First-principles data

| formula | space group | functional | remark | result |
|---|---|---|---|---|
| Ga2PtY2 | C2/m, No. 12 | DFT-r2SCAN | - | cell volume 427.2 Å³; number of atoms in the cell 20 |
| Pt2MoCrTi4 | P4/mmm, No. 123 | DFT-r2SCAN | doubtful: the cells may be in different spin or electronic states, so their differences needn't come from the stated change | unit cell volume 120.8 Å³; number of formula units Z 1; volume per atom 15.09 Å³ |
| AlGa3P4 | P3m1, No. 156 | rSCAN | - | volume of the unit cell 164.2 Å³; number of atoms in the cell 8; volume per atom 20.53 Å³ |
| Ca8Nb7SbO32 | P1, No. 1 | DFT-r2SCAN | - | unit-cell volume (Z = 1) 677.8 Å³ |
| Bi2Sn3Te2S4 | R-3m | r²SCAN+rVV10 | - | unit cell volume (hexagonal axes) 912.4 Å³; number of formula units Z 3; volume per atom 27.65 Å³ |
| K2Sb2SSe3 | P1, No. 1 | DFT (LDA) | - | unit cell volume 235.7 Å³; number of formula units Z 1 |
| ZrCuSe2 | P-3m1, No. 164 | r²SCAN-L | - | cell volume (Z = 1) 77.53 Å³ |
| SnAl2GaRhSc3Ge | Pm, No. 6 | DFT-PBEsol | - | cell volume 161.5 Å³; number of atoms in the cell 9 |
| Ga2RuLa | Pnma, No. 62 | r²SCAN+rVV10 | - | cell volume (16 atoms) 314.2 Å³ |
| MoWFe4Pt6 | I4/mmm | PET-OMat-S (machine-learned potential) | - | unit cell volume 348.3 Å³; number of formula units Z 2; volume per atom 14.51 Å³ |
| stannite Cu2CdSnSe4 | I-42m | MS-B86bl | - | volume of the unit cell (16 atoms) 399.0 Å³ |
| Ga2Cu4Au5 | C2/m, No. 12 | DFT-PBEsol | - | volume of the conventional unit cell (22 atoms) 323.2 Å³ |
| PdMgBr6 | Pnn2, No. 34 | r²SCAN+rVV10 | - | unit-cell volume 417.4 Å³; number of atoms in the cell 16 |
| Cu2O5Se | C2/c, No. 15 | DFT-r2SCAN | - | unit cell volume (Z = 4) 369.9 Å³ |
| Nb2TaB6 | R-3m, No. 166 | PET-OMAD-S (machine-learned potential) | - | conventional cell volume (hexagonal axes, 27 atoms) 245.2 Å³ |
| Ga3IrSc3Si2 | P-62m, No. 189 | DFT-r2SCAN | - | cell volume (Z = 1) 152.0 Å³ |